According to r²SCAN, Ga5AlN2P4 (P3m1) has a unit cell volume (12 atoms) of 206.6 Å³.

At the GGA-PBEsol level, HfZr5C3N3 (Cm) shows a unit cell volume (Z = 2) of 292.9 Å³.

According to r²SCAN, Au4Y (I4/m) has a unit cell volume (Z = 2) of 191.4 Å³.

According to HSE, CaMg3O4 (Cmmm) has a unit cell volume of 167.0 Å³ and a number of formula units Z of 2.

According to r²SCAN, FeB-type PtY has a unit cell volume (8 atoms) of 176.5 Å³.

At the CHGNet 0.3.0 (machine-learned potential) level, HgTe (I-4m2) shows a unit cell volume (Z = 2) of 147.4 Å³.

At the LDA level, WV4 (R-3m) shows a unit cell volume (hexagonal axes) of 198.4 Å³ and a number of atoms in the cell of 15.

At the r2SCAN+U level, CrSnP2O8 (P2_1/m) shows a unit cell volume of 296.4 Å³ and a number of formula units Z of 2.

According to r2SCAN+rVV10, CdCu2O2 (P-4c2) has a unit cell volume (Z = 2) of 139.7 Å³ and a volume per atom of 13.97 Å³.

At the GGA-PBEsol level, Pb3Ba (Pm-3m) shows a unit cell volume (4 atoms) of 126.7 Å³.

According to r2SCAN+U, Cr7Mg5O16 (C222_1) has a unit cell volume (Z = 4) of 1160 Å³.

At the r2SCAN+D3(BJ)-ATM+SOC level, AlGaBaSe4 (P4/nbm) shows a unit cell volume (Z = 2) of 402.2 Å³.